First-principles data

Crystal, Space group, Method, Remark, Result
BaSrMgP2, Cm, r2SCAN, -, unit-cell volume 577.6 Å³; number of formula units Z 4
rhombohedral ordered MoSe1.5Te0.5, "R3m, No. 160", r2SCAN+rVV10, -, "volume of the unit cell (hexagonal axes, 18 atoms) 392.5 Å³"
monoclinic SnZnO3, "C2/m, No. 12", LDA, -, unit-cell volume 237.7 Å³; number of atoms in the cell 20
Ge7Si, P3m1, LDA, -, unit cell volume 177.5 Å³; number of atoms in the cell 8
hexagonal MnB2, "P6/mmm, No. 191", BLYP, not the ground state, conventional cell volume (3 atoms) 23.52 Å³; volume per atom 7.841 Å³
Ra2HgAs2, Ibam, r2SCAN+rVV10, -, volume of the unit cell (Z = 4) 697.4 Å³
beta-SrCN2, -, r2SCAN+D4, -, cell volume V (hexagonal axes) 204.6 Å³; number of formula units Z 3
Sc2AsPSe8, C2, vdW-DF3-opt2, -, cell volume (Z = 2) 600.3 Å³